Simulation summary

With r2SCAN+rVV10, we obtain for SrSc2O2 (I4/mmm) a conventional cell volume of 233.1 Å³ and a number of formula units Z of 2.
With DFT-PBEsol, we obtain for VTi<sub>3</sub>C<sub>2</sub>P<sub>2</sub> (#156) a conventional cell volume (8 atoms) of 94.63 Å³.